a tetragonal BaWO4 (112)/rhombohedral Bi2Se3 (0001) stack was studied in r²SCAN+rVV10, where its work of separation W_sep equals 0.410 J/m^2, its shortest nearest-neighbour distance across the interface equals 2.29 Å and its interfacial dipole equals -0.403 eV.
Within r2SCAN meta-GGA, monoclinic Ti4Mo2C3P3 [No. 15] is found to have an ε″ (interband, 3 eV) of 16 and an ε″ (interband, 5 eV) of 11.
monoclinic NaLaCoWO6 [No. 4] (at 600 K) was studied in r²SCAN+U, where its phonon thermal conductivity equals 1.8 W/(m K), its isotopically pure κph equals 1.8 W/(m K), its phonon thermal conductivity κph in grains of size 100 nm equals 1.6 W/(m K), its phonon thermal diffusivity equals 0.57 mm²/s, its constant-volume heat capacity equals 3.20 MJ/(m³ K) and its heat-capacity-weighted anharmonic linewidth (% of frequency) equals 7.1.
La2CoAg [P21/m] (+1.5% uniaxial strain along [010]) was studied in DFT (PBEsol), where its DOS within ~0.2 eV of EF equals 0.741 states/eV per atom.
Within Boltzmann equation in r²SCAN+U, calcite-type FeBO3 [R-3c] (temperature: 300) is found to have a mean relative phonon linewidth at 300 K (BTE, r2SCAN+U) of 1.01 % and a wave-like tunneling fraction of the lattice thermal conductivity at 300 K from the Boltzmann transport equation with r2SCAN+U of 1.86 %.
Within DFT (PBE), orthorhombic YFeO3 [Pnma] (remark: in its own antiferromagnetic order) is found to have a net magnetic moment μ of 0.0 μB per atom.
Sr3Al2O6 [I4/mmm] (at 600 K) was studied in r2SCAN meta-GGA, where its median free path ℓ of the phonons that carry heat equals 7.6 nm, its κ-weighted median phonon speed equals 3.7 km s⁻¹ and its median phonon scattering time for heat-carrying modes equals 2.3 ps.
orthorhombic Ba(BF4)F [No. 31] was studied in HSE06 hybrid DFT, where its computed band gap Eg equals 10.0 eV.
A native O interstitial in triclinic Bi7Nb3O18 [No. 1] (in the growth that favours it most) was studied in r²SCAN with HSE06 band edges (remark: further charges may be stable), where its ΔEf(q = 0) with the Fermi energy at the VBM equals 2.18 eV and its ΔEf(q = -2) with the Fermi energy at the VBM equals 3.97 eV.
orthorhombic GaO [No. 44] (at 600 K) was studied in r2SCAN meta-GGA, where its median free path ℓ of the phonons that carry heat equals 30 nm, its κ-weighted median phonon speed equals 2.9 km s⁻¹ and its median phonon scattering time for heat-carrying modes equals 9.5 ps.
Within r2SCAN meta-GGA, CoRhAl2 [P4/mmm] is found to have a reflectance (λ = 450 nm) of 48 %, a reflectance (λ = 550 nm) of 51 %, a reflectance (λ = 633 nm) of 51 % and a reflectance (λ = 650 nm) of 51 %.
Within r2SCAN meta-GGA, tetragonal Ir5Zn2GeB2 [No. 127] is found to have a ρλ product along the least favorable axis of 40.4 ×10⁻¹⁶ Ω m².
tetragonal Pr2MgGe2 [No. 127] was studied in r2SCAN meta-GGA, where its mean imaginary part of the interband dielectric function from 800 to 2500 nm equals 16.
Within r2SCAN meta-GGA, trigonal Co2Ni7 [No. 162] is found to have a modulus of elasticity in shear of 108 GPa, a Young's modulus of elasticity of 279 GPa, a ν of 0.29, a calculated density of 9.25 g/cm3, an incompressibility K of 223 GPa and a universal anisotropy index (5G_V/GR + KV/KR − 6) of 1.1.
tetragonal Y3Ru2Ir [No. 123] was studied in r2SCAN meta-GGA, where its ε″ (interband, 0.5 eV) equals 83, its ε″ (interband, 0.75 eV) equals 27, its ε″ (interband, 1 eV) equals 13, its ε″ (interband, 1.25 eV) equals 9.8, its ε″ (interband, 1.5 eV) equals 11 and its ε″ (interband, 2 eV) equals 9.9.
tetragonal AgCuVO4 [No. 82] (at 300 K) was studied in r2SCAN meta-GGA, where its median free path ℓ of the phonons that carry heat equals 6.7 nm, its κ-weighted median phonon speed equals 1.8 km s⁻¹ and its median phonon scattering time for heat-carrying modes equals 2.8 ps.
Fm-3m Pd(110) on P-4m2 AlGaAs2(100) [zincblende (110)] was studied in r²SCAN+rVV10 with HSE06 band edges (remark: this method failed a lab check: a barrier's change between two metals on one substrate), where its n-type SBH equals 0.96 eV and its p-type SBH equals 0.79 eV.
Within r2SCAN meta-GGA, CsCl-type TiFe is found to have a calculated density of 6.77 g/cm3 and a density of states at the Fermi energy of 0.19 per eV per atom. Measurements on TiFe (Pm-3m) find a density of 6.5 g/cm³ (CsCl type).
tetragonal Pd7CuSb2 [No. 139] was studied in r2SCAN meta-GGA, where its DOS at EF with SOC equals 0.36 per eV per atom.
monoclinic Na3Ba2NpS6 [No. 12] was studied in r²SCAN+rVV10 shifted to the HSE06 gap, where its refractive index at 589 nm at 40° to the c axis equals 2.40, its real part of the refractive index for E ∥ b at 589 nm equals 2.43 and its index of refraction at 589 nm along a principal axis tilted 19° from a equals 2.53.
MgSn4 [P21/c] was studied in r2SCAN meta-GGA, where its average Bader volume of Mg equals 8.8 Å³ and its average Bader volume of Sn equals 33.5 Å³.
Within DFT (PBEsol), tetragonal TiTaNb [No. 107] is found to have a compression modulus of 159 GPa.
monoclinic BaPt(CN)4·4H2O [No. 15] was studied in r²SCAN+rVV10, where its stiffness matrix element C44 equals 7.2 GPa, its stiffness matrix element C55 equals 10.1 GPa, its stiffness matrix element C66 equals 10.0 GPa, its stiffness matrix element C15 equals 9.2 GPa, its stiffness matrix element C25 equals 1.0 GPa and its stiffness matrix element C35 equals 1.2 GPa.
Within r2SCAN meta-GGA, LaCu2Ga3 [P6/mmm] (+0.8% biaxial strain in the (10-10) plane) is found to have a lowest zone-center optical phonon frequency (negative if imaginary) of 86.73 cm-1.
orthorhombic Ti4FeC3 [No. 51] (double counting: fixed, bands: pbesol, kelvin: 600) was studied in PBEsol+DMFT at 600 K with a fixed double counting, where its smaller of the magnetic-ion shares of the valence and conduction band edge states in DMFT, taken as 0 when no gap exists or a wide band sets it equals 0.00 %.
orthorhombic Fe2OBr2 [No. 70] was studied in r²SCAN+U, where its ΔE_hull equals 49 meV per atom and its calculated density equals 5.08 g/cm3.
Within r2SCAN meta-GGA, tetragonal CaCoCuGe2 [No. 119] is found to have a ħω_p of 3.01 eV, a Fermi velocity vF (rms) of 3.52 ×10⁵ m/s, an electrical resistivity times electron MFP of 20.7 ×10⁻¹⁶ Ω m², a smallest intraband plasma frequency of 2.84 eV, a maximum plasma frequency of 3.33 eV and a ρλ along the most favorable axis of 18.3 ×10⁻¹⁶ Ω m².
Within PBEsol + spin-orbit coupling, B2 LuHg is found to have a resistivity temperature coefficient α at 300 K of 0.34 % per K, a resistivity ρ at T = 77 K of 6.3 uOhm cm, a 300 K resistivity of a 8 nm line along the most conductive of the three axes of 37 uOhm cm, an electronic mean free path λ at T = 300 K weighted by contribution to the current of 4.9 nm, a τ_Drude (300 K) of 7.3 fs and a Wiedemann–Franz electronic thermal conductivity at 300 K of 26 W/(m K).
tetragonal ZnHg2Te3 [No. 119] was studied in r2SCAN meta-GGA, where its lowest zone-center optical phonon frequency (negative if imaginary) equals 18.78 cm-1, its average lattice thermal conductivity at 300 K equals 1.107 W/(m K), its lattice thermal conductivity κ⊥ (normal to c) at 300 K equals 1.308 W/(m K) and its κl,avg (300 K, no isotope scattering) equals 1.114 W/(m K).
Sc3TiRh4AsTe3 [P-42m] was studied in r²SCAN+rVV10, where its mean atomic volume equals 19 Å³/atom.
Rb2PuAs2O6 [C2/m] was studied in HSE06 hybrid DFT, where its computed Eg^dir equals 2.83 eV.
Within r2SCAN meta-GGA, rhombohedral Ni3Ge2 [No. 166] is found to have a closest Ni–Ge contact distance of 2.37 Å.